Ir3NbHf4 (space group I4/mmm, No. 139) by DFT (r2SCAN) -> density of states at the Fermi energy including spin-orbit interaction 0.41 per eV per atom, cohesive energy including spin-orbit coupling 7.01 eV atom⁻¹
CaCO3(10−14) covered by Cu(111) by r2SCAN+rVV10 (remark: this method failed a lab check: a work of adhesion's change between two substrates) -> W_sep 0.59 J m⁻², adhesion work (no more than twice the surface energy of the metal) 0.59 J m⁻², θ_c 133 deg
Fe4Ni7Ir (space group P-1) by DFT (r2SCAN) -> density of states at the Fermi energy including spin-orbit interaction 0.77 per eV per atom, cohesive energy including spin-orbit coupling 4.79 eV atom⁻¹
iron monoboride (FeB) (space group I4_1/amd, No. 141) by DFT (r2SCAN) -> ħω_p (intraband, unscreened) 4.39 eV, smallest principal Drude plasma energy ħω_p 3.15 eV, position of the lowest plasmon resonance 10.78 eV, solar absorptance at zero transmittance 43 %, visible light transmittance of a 10 nm film 27 %, spectral width of the hyperbolic regime 0.00 eV
Co2Ni8Pt (space group C2/m) by DFT (r2SCAN) -> theoretical bandgap 0.00 eV
La4Zr3O12 (space group P-1), holes by HSE06 + spin-orbit coupling -> maximum PF/τ at 300 K 12 ×10¹⁰ W/(m K² s), maximum PF/τ at 600 K 16 ×10¹⁰ W/(m K² s), maximum PF/τ at 900 K 18 ×10¹⁰ W/(m K² s)
Pt2Rh2Ti3 (space group C2/m, No. 12), (001)-oriented surface, film thickness 6.3 Å by DFT-PBEsol -> density of states within about 0.2 eV of the Fermi energy 0.804 states/eV per atom
KSbP2S6 (space group P2_1, No. 4) by DFT (r2SCAN) -> energy above the convex hull 0.0 meV/atom, atomisation energy per atom 3.37 eV atom⁻¹, ρ 2.69 g cm⁻³, formation energy with SOC -0.578 eV atom⁻¹
AgMgGaF6 (space group P-31c) by r2SCAN shifted to the HSE06 gap -> refractive index at 589 nm (E ⊥ c) 1.47, n_c(589 nm) 1.46
SnRh2Sb (space group Pmc2_1, No. 26) by DFT (r2SCAN) -> avg. Bader vol. (Rh) 18.3 Å^3, avg. Bader vol. (Sn) 17.8 Å^3, avg. Bader vol. (Sb) 19.8 Å^3
ZnMg11Y (space group C2/m, No. 12) by DFT (r2SCAN) -> Y 4d orbital occupancy per atom 2.8, centroid of the occupied Y 4d PDOS (E_F = 0) -1.19 eV, Zn 3d orbital occupancy per atom 10, centroid of the occupied Zn 3d PDOS (E_F = 0) -7.50 eV
FeTi2Si2 (space group C2/m, No. 12) by DFT (r2SCAN) -> elastic constant C46 -11.4 GPa
Ir2RhYB2 (space group Cmmm, No. 65) by DFT (r2SCAN) -> imaginary part of the dielectric function at 633 nm 21
LaPd3Rh4O12 (space group Im-3) by DFT (r2SCAN) -> optical absorption per unit volume of a small spherical particle in water between 400 and 700 nm 12 μm²/μm³, optical absorption per unit volume of a small spherical particle in water between 700 and 1350 nm 5.3 μm²/μm³
SnTi3O (space group Cmcm, No. 63) by DFT (r2SCAN) -> bandwidth of hyperbolic dispersion 0.00 eV, C*_ab 2, L* colour parameter 77, a* 1, b* 2, smallest principal plasma frequency ħω_p 2.51 eV
PbGe11O16 (space group C222, No. 21) by MACE-MPA-0 (machine-learned potential) -> V/N 14.4 Å^3/atom
Al8Sr3 (space group Immm, No. 71) by DFT (r2SCAN) -> ρ 2.90 g cm⁻³
Al2SrSe4 (space group I422, No. 97), cell parameters taken from CaAl2Se4 by AM05 -> theoretical smallest direct gap 3.276 eV
Ga3NSb2 (space group I-4m2) by hybrid DFT (HSE06) -> lowest zone-center optical phonon frequency (negative if imaginary) 34.55 cm-1
ZnAuHf2 (space group P4/mmm, No. 123) by DFT (r2SCAN) -> J_s 0.19 T, electron spin polarisation at ε_F 8 %
NiAs-type ScTe (space group P63/mmc), dilute Al solute by r2SCAN+rVV10 (remark: it replaces Te) -> enthalpy of dissolution per solute atom at saturation 0.59 eV, volume change ΔV -0.9 Å³ per solute atom
Mo2TaNb2 (space group I4/mmm, No. 139) by DFT-PBEsol -> density of states within about 0.2 eV of the Fermi energy 0.768 states/eV per atom, Voigt–Reuss–Hill shear modulus 80.35 GPa, modulus of elasticity (Hill average) 215.3 GPa, C11 369.8 GPa, C12 160.8 GPa, C13 155.6 GPa
CoSc6Sb2 (space group P-62m, No. 189) by DFT (r2SCAN) -> Sc 3d orbital occupancy per atom 1.9, centroid of the occupied Sc 3d PDOS (E_F = 0) -1.55 eV, Co 3d orbital occupancy per atom 7.9, centroid of the occupied Co 3d PDOS (E_F = 0) -1.91 eV, Sb 5s orbital occupancy per atom 1.6, centroid of the occupied Sb 5s PDOS (E_F = 0) -10.07 eV
cordylite (NaBaCe2C4O12F) by r2SCAN+U -> root-mean-square displacement of sodium along the c axis at 298 K 0.101 Å, square root of the mean-square displacement (MSD) of Na along an axis normal to c at 298 K 0.159 Å, root-mean-square displacement of barium along the c axis at 298 K 0.103 Å, square root of the mean-square displacement (MSD) of Ba along an axis normal to c at 298 K 0.096 Å, root-mean-square displacement of cerium along the c axis at 298 K 0.078 Å, square root of the mean-square displacement (MSD) of Ce along an axis normal to c at 298 K 0.078 Å